Computed values

We ran r²SCAN on Pr₂ThS₅ (Pnma) and found that its S_vib(50 K) is 27.2 J/(mol K), its S_vib(100 K) is 86.4 J/(mol K), its S_vib(200 K) is 188.8 J/(mol K), its S_vib(298 K) is 260.0 J/(mol K), its S_vib(600 K) is 394.4 J/(mol K) and its S_vib(1000 K) is 495.2 J/(mol K).

When stannite Cu₂HgSiTe₄ is calculated with r2SCAN+rVV10, the S_vib(50 K) is 63.2 J/(mol K), the S_vib(100 K) is 144.8 J/(mol K), the S_vib(200 K) is 258.4 J/(mol K), the S_vib(298 K) is 332.8 J/(mol K), the S_vib(600 K) is 468.8 J/(mol K) and the S_vib(1000 K) is 569.6 J/(mol K).

We ran r2SCAN+rVV10 on K₂SiAs₂ (Ibam) and found that its S_vib(50 K) is 26.0 J/(mol K), its S_vib(100 K) is 72.0 J/(mol K), its S_vib(200 K) is 138.5 J/(mol K), its S_vib(298 K) is 183.5 J/(mol K), its S_vib(600 K) is 267.5 J/(mol K) and its S_vib(1000 K) is 330.5 J/(mol K).

When Y₂AlSi₂ (Immm) is calculated with r²SCAN, the S_vib(50 K) is 6.5 J/(mol K), the S_vib(100 K) is 34.5 J/(mol K), the S_vib(200 K) is 92.5 J/(mol K), the S_vib(298 K) is 135.5 J/(mol K), the S_vib(600 K) is 218.5 J/(mol K) and the S_vib(1000 K) is 281.0 J/(mol K).

When LiIrF₆ (R3̄) is calculated with r²SCAN, the S_vib(50 K) is 22.4 J/(mol K), the S_vib(100 K) is 61.6 J/(mol K), the S_vib(200 K) is 137.6 J/(mol K), the S_vib(298 K) is 196.8 J/(mol K), the S_vib(600 K) is 320.8 J/(mol K) and the S_vib(1000 K) is 419.2 J/(mol K).

When Hf2MoO6 (P-1) is calculated with r2SCAN+U, the S_vib(50 K) is 8.1 J/(mol K), the S_vib(100 K) is 35.1 J/(mol K), the S_vib(200 K) is 99.9 J/(mol K), the S_vib(298 K) is 160.2 J/(mol K), the S_vib(600 K) is 293.4 J/(mol K) and the S_vib(1000 K) is 402.3 J/(mol K).

We ran r²SCAN on Hf₃GaC₂ (P6₃/mmc) and found that its S_vib(50 K) is 14.4 J/(mol K), its S_vib(100 K) is 50.4 J/(mol K), its S_vib(200 K) is 111.0 J/(mol K), its S_vib(298 K) is 156.6 J/(mol K), its S_vib(600 K) is 249.6 J/(mol K) and its S_vib(1000 K) is 323.4 J/(mol K).

We ran r²SCAN on LiAlAs₂O₇ (C2) and found that its S_vib(100 K) is 37 J/(mol K), its S_vib(200 K) is 110 J/(mol K), its S_vib(298 K) is 177 J/(mol K), its S_vib(600 K) is 330 J/(mol K) and its S_vib(1000 K) is 461 J/(mol K).

When Cs₂CaEuBi₂ (P4̄m2) is calculated with r2SCAN+rVV10, the S_vib(50 K) is 89.4 J/(mol K), the S_vib(100 K) is 172.8 J/(mol K), the S_vib(200 K) is 270.6 J/(mol K), the S_vib(298 K) is 328.8 J/(mol K), the S_vib(600 K) is 432.6 J/(mol K) and the S_vib(1000 K) is 508.8 J/(mol K).

We ran r²SCAN on Gd₃SbO₃ (C2/m) and found that its S_vib(50 K) is 24.5 J/(mol K), its S_vib(100 K) is 73.5 J/(mol K), its S_vib(200 K) is 153.3 J/(mol K), its S_vib(298 K) is 212.1 J/(mol K), its S_vib(600 K) is 325.5 J/(mol K) and its S_vib(1000 K) is 413.0 J/(mol K).

We ran r²SCAN on CuMnCr₄S₈ (F4̄3m) and found that its S_vib(50 K) is 20 J/(mol K), its S_vib(100 K) is 87 J/(mol K), its S_vib(200 K) is 237 J/(mol K), its S_vib(298 K) is 353 J/(mol K), its S_vib(600 K) is 582 J/(mol K) and its S_vib(1000 K) is 757 J/(mol K).

When K₂CuBr₃ (Pnma) is calculated with r2SCAN+rVV10, the S_vib(50 K) is 49.8 J/(mol K), the S_vib(100 K) is 121.8 J/(mol K), the S_vib(200 K) is 214.8 J/(mol K), the S_vib(298 K) is 273.0 J/(mol K), the S_vib(600 K) is 376.2 J/(mol K) and the S_vib(1000 K) is 452.4 J/(mol K).